Simulation summary

Task: estimate the derived from HSE06, and from the study of self-trapping (r²SCAN+rVV10, with the carrier's self-interaction removed), with any spin-orbit correction result for C2Cs2O4 in No. 55.
Answer: calculated band gap, with any spin-orbit shift, less the depth of the self-trapped hole's level 1.84 eV

Q: What does derived from HSE06, and from the study of self-trapping (r²SCAN, with the carrier's self-interaction removed), with any spin-orbit correction give for Mg4HfSn4GeF30 in P1?
A: The calculated band gap, with any spin-orbit shift, less the depth of the self-trapped hole's level is 1.50 eV.